Nb$_{4}$VB$_{6}$ (No. 65); PBEsol; volume of the conventional unit cell 226.1 Å³; number of formula units Z 2
YSc$_{2}$As$_{3}$ (No. 123); BLYP; unit cell volume (12 atoms) 277.6 Å³; volume per atom 23.13 Å³
Mg$_{4}$Cd$_{2}$STe$_{5}$ (No. 156); HSE06; unit cell volume 304.1 Å³; number of atoms in the cell 12; volume per atom 25.34 Å³
KW3O9 (P6/mmm); r²SCAN+rVV10; unit-cell volume (Z = 1) 178.8 Å³
alpha′-CoFe; PBE; unit cell volume 23.15 Å³; number of formula units Z 1
tetragonal Cs2PdI2Br4 (I4/mmm); r2SCAN; unit cell volume 661.9 Å³; number of atoms in the cell 18; volume per atom 36.77 Å³
orthorhombic CsYZnF6 (Imma); r2SCAN; unit-cell volume 668.9 Å³; number of atoms in the cell 36
zinc silicon diphosphide (No. 5); MACE-MPA-0 (machine-learned potential); cell volume V (Z = 2) 156.8 Å³
Dy2GeO5 (C2/c); r2SCAN; volume of the conventional unit cell (Z = 8) 894.7 Å³
CrClBr$_{2}$ (No. 12); r²SCAN+rVV10; volume of the conventional unit cell (Z = 4) 405.1 Å³; volume per atom 25.32 Å³
La$_{4}$Co$_{2}$Sn$_{5}$ (No. 12); HSEsol; cell volume V 550.9 Å³; number of formula units Z 2; volume per atom 25.04 Å³
orthorhombic SnHfZrSr3O9 (Amm2); PW91; cell volume 429.5 Å³; number of atoms in the cell 30
LiLa$_{2}$CuO$_{2}$S$_{2}$ (No. 115); PBEsol; cell volume V (8 atoms) 131.8 Å³; volume per atom 16.48 Å³
NbVN$_{2}$ (No. 25); LAK; cell volume V (4 atoms) 40.56 Å³; volume per atom 10.14 Å³
Zr$_{5}$Ge$_{3}$ (No. 193); MACE-MPA-0 (a learned potential that was trained on PBE), at its own relaxed structure and not DFT's; conventional cell volume (16 atoms) 316.6 Å³
Fe7InC2 (Fm-3m); r2SCAN; unit cell volume 463.4 Å³; number of atoms in the cell 40
CuHg2BSe4 (I-4); PBEsol+D3(BJ); volume of the unit cell 341.9 Å³; number of atoms in the cell 16
trigonal Na2TiMoO6 (P-31c); r2SCAN; cell volume (20 atoms) 243.6 Å³
BaCaSbF (P4/nmm); r2SCAN; unit cell volume (Z = 2) 237.8 Å³
BaReSbBi (I4/mmm); MACE-MPA-0 (machine-learned potential); unit-cell volume (16 atoms) 475.5 Å³; volume per atom 29.72 Å³
Cu$_{8}$In$_{2}$S$_{9}$ (No. 164); r2SCAN; unit cell volume (19 atoms) 357.6 Å³
Ge$_{2}$Si$_{3}$ (No. 44); PET-OMat-S (machine-learned potential); volume of the unit cell 432.4 Å³; number of formula units Z 4; volume per atom 21.62 Å³
Au5CuSn6 (P-3m1); PBEsol; cell volume 261.4 Å³; number of formula units Z 1; volume per atom 21.78 Å³
MnAu5In (Cm); r2SCAN; cell volume 250.3 Å³; number of formula units Z 2